Simulation summary

| Formula | Space group | Theory | Ho 5d contribution to N(EF) in states per eV per Ho atom |
|---|---|---|---|
| Ho | Fm-3m, #225 | r2SCAN meta-GGA | 1.23 |